Iron substituting for germanium in Cs$_{2}$RbGe$_{2}$Br$_{7}$ [C2/m] (at the chemical potentials of the host's decomposition phases) was studied in r²SCAN+rVV10 with HSE06 band edges, where its formation energy in the +1 charge state with the Fermi level at the valence band maximum equals 0.44 eV, its formation energy in the 0 charge state with the Fermi level at the valence band maximum equals 0.14 eV, its formation energy in the -1 charge state with the Fermi level at the valence band maximum equals 1.94 eV and its formation energy in the -2 charge state with the Fermi level at the valence band maximum equals 4.34 eV.

Beryllium substituting for aluminum in wurtzite aluminum antimonide [P6$_{3}$mc] (optimal growth conditions for forming the defect) was studied in r²SCAN+rVV10 with HSE06 band edges, where its formation energy in the 0 charge state with the Fermi level at the valence band maximum equals 0.73 eV and its formation energy in the -1 charge state with the Fermi level at the valence band maximum equals 0.79 eV.

Within r²SCAN with HSE06 band edges, an oxygen vacancy in strontium bismuth oxide SrBi$_{2}$O$_{6}$ [P$\bar{3}$1m] (at the chemical potentials of the host's decomposition phases) is found to have a formation energy in the +2 charge state with the Fermi level at the valence band maximum of -1.62 eV, a formation energy in the +1 charge state with the Fermi level at the valence band maximum of 0.03 eV, a formation energy in the 0 charge state with the Fermi level at the valence band maximum of 2.11 eV, a formation energy in the -1 charge state with the Fermi level at the valence band maximum of 4.92 eV and a formation energy in the -2 charge state with the Fermi level at the valence band maximum of 8.23 eV.

Magnesium substituting for actinium in thulium actinium tungsten oxide TmAcWO$_{6}$ [P312] (optimal growth conditions for forming the defect) was studied in r²SCAN with HSE06 band edges, where its formation energy in the 0 charge state with the Fermi level at the valence band maximum equals 3.44 eV and its formation energy in the -1 charge state with the Fermi level at the valence band maximum equals 4.56 eV.

Germanium substituting for arsenic in potassium aluminum arsenide K$_{3}$AlAs$_{2}$ [P$\bar{1}$] (most favourable growth environment for this defect, position 2i, (x, y, z) = (0.3, 0.66, 0.81)) was studied in r²SCAN+rVV10 with HSE06 band edges (remark: further charges may be stable), where its formation energy in the +1 charge state with the Fermi level at the valence band maximum equals 1.22 eV, its formation energy in the 0 charge state with the Fermi level at the valence band maximum equals 0.70 eV and its formation energy in the -1 charge state with the Fermi level at the valence band maximum equals 1.45 eV.

Interstitial H in CsBF4 [Pnma] (in the growth that favours it most) was studied in r²SCAN with HSE06 band edges, where its formation energy in the +1 charge state with the Fermi level at the valence band maximum equals -3.29 eV, its formation energy in the 0 charge state with the Fermi level at the valence band maximum equals 3.29 eV and its formation energy in the -1 charge state with the Fermi level at the valence band maximum equals 9.40 eV.

Within r²SCAN with HSE06 band edges, platinum in an interstitial position in 2H-aluminum nitride (optimal growth conditions for forming the defect) (remark: further charges may be stable) is found to have a formation energy in the +4 charge state with the Fermi level at the valence band maximum of 3.17 eV, a formation energy in the +3 charge state with the Fermi level at the valence band maximum of 3.73 eV, a formation energy in the +2 charge state with the Fermi level at the valence band maximum of 5.09 eV, a formation energy in the +1 charge state with the Fermi level at the valence band maximum of 6.55 eV, a formation energy in the 0 charge state with the Fermi level at the valence band maximum of 8.37 eV and a formation energy in the -1 charge state with the Fermi level at the valence band maximum of 13.18 eV.

Within r²SCAN with HSE06 band edges, carbon substituting for nitrogen in thorium nitride fluoride [R$\bar{3}$m] (optimal growth conditions for forming the defect) is found to have a formation energy in the 0 charge state with the Fermi level at the valence band maximum of 1.71 eV and a formation energy in the -1 charge state with the Fermi level at the valence band maximum of 2.58 eV.

Within r²SCAN with HSE06 band edges, a rhodium vacancy in delafossite AgRhO$_{2}$ [R$\bar{3}$m] (optimal growth conditions for forming the defect) is found to have a formation energy in the -3 charge state with the Fermi level at the valence band maximum of 6.90 eV.

A zinc self-interstitial in sphalerite zinc telluride (optimal growth conditions for forming the defect) was studied in r²SCAN+rVV10 with HSE06 band edges, where its formation energy in the +2 charge state with the Fermi level at the valence band maximum equals 0.20 eV, its formation energy in the +1 charge state with the Fermi level at the valence band maximum equals 1.16 eV, its formation energy in the 0 charge state with the Fermi level at the valence band maximum equals 2.36 eV and its formation energy in the -1 charge state with the Fermi level at the valence band maximum equals 5.08 eV.

Fluorine substituting for selenium in AgCuZnSnSe$_{4}$ [I$\bar{4}$] (optimal growth conditions for forming the defect) was studied in r²SCAN+rVV10 with HSE06 band edges, where its formation energy in the +1 charge state with the Fermi level at the valence band maximum equals 0.96 eV and its formation energy in the -1 charge state with the Fermi level at the valence band maximum equals 1.90 eV.

Within r²SCAN+rVV10 with HSE06 band edges, cadmium on the silver site in silver cadmium indium sulfide AgCd$_{2}$InS$_{4}$ [I$\bar{4}$2m] (optimal growth conditions for forming the defect) is found to have a formation energy in the +1 charge state with the Fermi level at the valence band maximum of -0.79 eV and a formation energy in the 0 charge state with the Fermi level at the valence band maximum of 0.95 eV.

A magnesium vacancy in erbium magnesium selenide Er$_{2}$MgSe$_{4}$ [Fd$\bar{3}$m] (optimal growth conditions for forming the defect) was studied in r²SCAN+rVV10 with HSE06 band edges, where its formation energy in the +2 charge state with the Fermi level at the valence band maximum equals 1.67 eV, its formation energy in the -1 charge state with the Fermi level at the valence band maximum equals 2.77 eV and its formation energy in the -2 charge state with the Fermi level at the valence band maximum equals 3.33 eV.

Within r²SCAN with HSE06 band edges, a barium vacancy in Ba$_{3}$NF$_{3}$ [P2$_{1}$/m] (2e site (0.22, 0.25, 0.92), in equilibrium with the decomposition products of the host) (remark: further charges may be stable) is found to have a formation energy in the -1 charge state with the Fermi level at the valence band maximum of 4.03 eV and a formation energy in the -2 charge state with the Fermi level at the valence band maximum of 4.79 eV.

N on S's site in Sc2S3 [C2/m] (site 4i at 0.26 0 0.76, in the growth that favours it most) was studied in r²SCAN with HSE06 band edges, where its formation energy in the +1 charge state with the Fermi level at the valence band maximum equals 1.91 eV and its formation energy in the -1 charge state with the Fermi level at the valence band maximum equals 2.57 eV.

Within r²SCAN with HSE06 band edges, hydrogen in an interstitial position in A-type yttrium oxide (optimal growth conditions for forming the defect) is found to have a formation energy in the +1 charge state with the Fermi level at the valence band maximum of -1.34 eV and a formation energy in the -1 charge state with the Fermi level at the valence band maximum of 5.43 eV.

Within r²SCAN with HSE06 band edges, B on Al's site in CaAlO(BO3) [Ccc2] (in the growth that favours it most) is found to have a formation energy in the +1 charge state with the Fermi level at the valence band maximum of -1.01 eV and a formation energy in the 0 charge state with the Fermi level at the valence band maximum of 0.39 eV.

Strontium substituting for silver in silver magnesium gallium selenide AgMgGaSe$_{3}$ [Cm] (optimal growth conditions for forming the defect) was studied in r²SCAN+rVV10 with HSE06 band edges, where its formation energy in the +1 charge state with the Fermi level at the valence band maximum equals 0.99 eV, its formation energy in the 0 charge state with the Fermi level at the valence band maximum equals 2.25 eV and its formation energy in the -1 charge state with the Fermi level at the valence band maximum equals 4.07 eV.

Magnesium substituting for lanthanum in barium lanthanum niobium oxide Ba$_{2}$LaNbO$_{6}$ [C2/m] (optimal growth conditions for forming the defect) was studied in r²SCAN with HSE06 band edges, where its formation energy in the 0 charge state with the Fermi level at the valence band maximum equals 1.90 eV and its formation energy in the -1 charge state with the Fermi level at the valence band maximum equals 2.94 eV.

Interstitial Cu in Sc2(CN2)3 [R-3c] (in the growth that favours it most) was studied in r²SCAN with HSE06 band edges, where its formation energy in the +3 charge state with the Fermi level at the valence band maximum equals -2.09 eV, its formation energy in the +2 charge state with the Fermi level at the valence band maximum equals -2.22 eV, its formation energy in the +1 charge state with the Fermi level at the valence band maximum equals -1.14 eV, its formation energy in the 0 charge state with the Fermi level at the valence band maximum equals 3.33 eV, its formation energy in the -1 charge state with the Fermi level at the valence band maximum equals 6.39 eV and its formation energy in the -2 charge state with the Fermi level at the valence band maximum equals 10.75 eV.

Within r²SCAN with HSE06 band edges, rhodium substituting for zirconium in t-zirconia (optimal growth conditions for forming the defect) (remark: further charges may be stable) is found to have a formation energy in the +1 charge state with the Fermi level at the valence band maximum of 0.21 eV, a formation energy in the 0 charge state with the Fermi level at the valence band maximum of 1.93 eV, a formation energy in the -1 charge state with the Fermi level at the valence band maximum of 4.67 eV, a formation energy in the -2 charge state with the Fermi level at the valence band maximum of 8.76 eV and a formation energy in the -3 charge state with the Fermi level at the valence band maximum of 12.11 eV.

Within r²SCAN with HSE06 band edges, arsenic substituting for chromium in chromatite (calcium chromate) (optimal growth conditions for forming the defect) (remark: further charges may be stable) is found to have a formation energy in the 0 charge state with the Fermi level at the valence band maximum of 1.50 eV and a formation energy in the -1 charge state with the Fermi level at the valence band maximum of 3.39 eV.

Tellurium substituting for antimony in zinc blende indium antimonide (optimal growth conditions for forming the defect) was studied in r²SCAN+rVV10 with HSE06 band edges (remark: further charges may be stable), where its formation energy in the +1 charge state with the Fermi level at the valence band maximum equals -0.16 eV and its formation energy in the 0 charge state with the Fermi level at the valence band maximum equals 0.20 eV.

Lithium in an interstitial position in K$_{3}$P$_{6}$N$_{11}$ [P4$_{1}$32] (at the chemical potentials of the host's decomposition phases) was studied in r²SCAN with HSE06 band edges (remark: further charges may be stable), where its formation energy in the +1 charge state with the Fermi level at the valence band maximum equals -0.99 eV.